Compound, Space group, Case, Method, Remark, Result
tetragonal Sb1 Sc1 Y1, "P4/nmm, tetragonal", -, r²SCAN, -, cell volume per atom 25.7 Å^3/atom
tetragonal C2 Fe2 Y1, "I4/mmm, tetragonal", -, GGA-PBEsol, -, density of electronic states g(E) within roughly 0.2 eV on either side of the Fermi level 0.517 states/eV per atom; G_VRH 103.0 GPa; E_Hill 259.0 GPa; elastic constant C11 357.7 GPa; elastic constant C12 90.87 GPa; elastic constant C13 118.2 GPa
CdHgTe2, I-42d, "(110) surface, 9.2 Å film", r2SCAN+D3(BJ)-ATM, -, γ_surf 0.28 J/m^2
tetragonal Ca1 Li2 O4 Si1, "I-42m, tetragonal", CB electrons, r2SCAN + SOC, -, largest ratio of power factor to scattering time at 900 K with a thermopower of at least 100 μV/K in magnitude 14 ×10¹⁰ W/(m K² s)
ZnS1−xOx (x = 0.077), "F-43m, cubic", random solid solution, HSE06, -, calculated band gap in the presence of spin-orbit coupling 2.90 eV; calculated bandgap bowing coefficient b 5.38 eV
rhombohedral SrSn2As2 (0001) covered by α2-Ti3Al (0001), -, -, r2SCAN+rVV10, -, interface separation energy 1.59 J/m^2; shortest film–substrate distance 2.65 Å; work function of the film minus that of the substrate 0.65 eV
tetragonal Al2 Se4 Te1, "I4/m, tetragonal", -2% uniaxial strain parallel to [110], LDA, -, cell volume per atom 24.3 Å^3/atom
orthorhombic B6 La1 Nb2, "Immm, orthorhombic", -, r²SCAN, -, cell volume per atom 11.4 Å^3/atom
orthorhombic Al3 Si2 Sr3, "Cmcm, orthorhombic", -, r²SCAN, -, (ρλ)_max (worst transport axis) 99.7 ×10⁻¹⁶ Ω m²
Al2VF9, P-3m1, -, r2SCAN + SOC, -, orbital magnetic moment of vanadium with spins along [−0.01 −0.01 1] -0.028 μB
MnPd3Sn, C2/c, -, r²SCAN, -, calculated band gap in the presence of spin-orbit coupling 0.00 eV
HfZrO4, Pc, "La on Hf's site next to Sc on Hf's site, an ordered alloy", r²SCAN, the host may rearrange around La_Hf–Sc_Hf(+1); the host may rearrange around La_Hf–Sc_Hf(0), (+/0) charge transition level above the VBM -0.05 eV
tetragonal Eu1 K1 Na1 Nb1 O5 (101) surface, "P4/nmm, tetragonal", terminated by a half-occupied layer of Na over 2 O, r²SCAN, -, outward relaxation of surface Na atoms relative to the slab center -0.18 Å
tetragonal Ga6 La1 Ru1, "P4/mmm, tetragonal", -, r²SCAN, -, shear modulus 37.4 GPa; modulus of elasticity in tension 98.8 GPa; Poisson's ratio (μ) 0.32; crystallographic density Dx 7.26 g cm⁻³; bulk modulus 91.6 GPa; universal anisotropy factor AU 0.06
P-3m1 La2O3(0001) on P-3m1 Ag2BaS2(0001), -, -, r2SCAN+rVV10, -, interface separation energy 0.57 J/m^2; shortest film–substrate distance 2.51 Å; potential step due to the interface dipole -0.48 eV
rhombohedral B2 Hg3 O6, "R-3c, rhombohedral", -, r2SCAN+rVV10, -, VB1–VB2 splitting 0.00 eV
tetragonal Mo1 W1 Zr2, "P4mm, tetragonal", -, PET-OMat-S (machine-learned potential), -, compression modulus 131 GPa
trigonal NaU(SO4)2·H2O, "P3_221, trigonal", -, r2SCAN+U, -, splitting between the top valence band and the next same-spin band 0.00 eV
Ga1 N1, -, fluorine–magnesium complex (F_{N}–Mg_{Ga}), HSE06, -, pairing energy for F_{N}^2+ + Mg_{Ga}^- → (F_{N}-Mg_{Ga})^+ (positive means attraction) 1.49 eV; pairing energy for F_{N}^0 + Mg_{Ga}^- → (F_{N}-Mg_{Ga})^- (positive means attraction) 0.75 eV
rhombohedral Cl1 Er1 H1, "R-3m, rhombohedral", -, HSE06, -, intrinsic carrier concentration at 300 K 4.4e+20 cm^-3; intrinsic carrier concentration at 600 K 4.7e+20 cm^-3; intrinsic carrier concentration at 900 K 5.1e+20 cm^-3
monoclinic In3 La1 Te6 Y2, "C2/m, monoclinic", -, HSE06 + SOC, -, "S (undoped, 300 K) 203 uV/K; S (undoped, 600 K) 99 uV/K; S (undoped, 900 K) 70 uV/K"
trigonal Ba1 Bi1 H1 Mg1, "P3m1, trigonal", -, r2SCAN+rVV10 shifted to the HSE06 gap, -, long-wavelength limit of the optical refractive index n∞ 2.96; electronic dielectric constant 8.78; real refractive index (589 nm) 3.63; long-wavelength Δn 0.221; 589 nm birefringence 0.451; direct absorption onset at α = 1 μm⁻¹ 2.28 eV
Hg2GeSiP4, I-4, -, HSE06, -, electronic dielectric constant 11.6; RI 3.41; birefringence magnitude 0.050; sub-gap reflectivity R 0.298; electronic polarizability 32.4 Å³ per formula unit
Ag6GeO4(SeO4), I41/amd, -, HSE06, -, calculated minimum direct band gap 0.71 eV